1. Mn2ZnGa (space group I4/mmm): r2SCAN meta-GGA DOS(E<sub>F</sub>) 0.46 per eV per atom
2. Bi<sub>6</sub>In<sub>2</sub>Sr<sub>5</sub> (space group Pbam, no. 55): r²SCAN+rVV10 single-crystal elastic constant C11 53.0 GPa, single-crystal elastic constant C12 15.3 GPa, single-crystal elastic constant C13 23.8 GPa, single-crystal elastic constant C22 61.6 GPa, single-crystal elastic constant C23 19.7 GPa, single-crystal elastic constant C33 65.5 GPa
3. Cl<sub>2</sub>F<sub>8</sub>Sr (space group I422, no. 97): r2SCAN meta-GGA electron DOS effective mass 1.7 m_e, 300 K effective density of conduction-band states N<sub>C</sub> 5.8e+19 per cm³, E<sub>CB2</sub> − E<sub>CB1</sub> 0.19 eV, hole mass 42 m_e, density of states effective mass of holes 25 m_e, N<sub>v</sub> at 300 K 3.2e+21 per cm³
4. C<sub>2</sub>GePZr<sub>4</sub> (space group P-6m2, no. 187): PET-OMAD-S (machine-learned potential) bulk modulus 152 GPa
5. Cu2CdGeTeS3 (space group Cm), Mg on Cu's site, in the growth that favours it most: r²SCAN with HSE06 band edges E<sub>f</sub>(q = +1, E<sub>F</sub> = E<sub>VBM</sub>) 0.14 eV, E<sub>f</sub>(q = 0, E<sub>F</sub> = E<sub>VBM</sub>) 1.33 eV
6. rhodonite (MnO<sub>3</sub>Si) (space group P-1, no. 2): r²SCAN+U, with HSE06's ε∞ frequency of the highest optical mode at the Γ point (LO–TO splitting included) 1152 cm⁻¹, Pekar factor 1/ε<sub>∞</sub> − 1/ε_0 0.223
7. Cl<sub>6</sub>CrTlV (space group P-31c, no. 163): r²SCAN+U+rVV10 electron effective mass 4.70 m_e
8. MgHf3Co4 (space group R-3m): r2SCAN meta-GGA DOS(E<sub>F</sub>) (with SOC) 0.34 per eV per atom, E<sub>coh</sub> (SOC) 5.10 eV/atom
9. cubic BaO (100)/sodalite-type Ca<sub>4</sub>Al<sub>6</sub>O<sub>13</sub> (100) interface: r²SCAN+rVV10 W<sub>sep</sub> 1.29 J/m2, shortest nearest-neighbor distance across the interface 1.76 angstrom, dipole potential step across the interface -0.447 eV
10. ordered In<sub>0.5</sub>Al<sub>0.5</sub>Te (space group R3m, no. 160): HSE06 hybrid DFT computed VBM–CBM gap 1.26 eV
11. Ir2AuZn4 (space group Cmmm): r2SCAN meta-GGA single-crystal elastic constant C44 30.8 GPa, single-crystal elastic constant C55 75.6 GPa, single-crystal elastic constant C66 88.6 GPa
12. Ga<sub>2</sub>IrZr<sub>2</sub> (space group P4/mbm, no. 127): r2SCAN meta-GGA magnitude of C<sub>Q</sub>(Ga) 9.83 MHz, highest-frequency Ga NQR line 4.92 MHz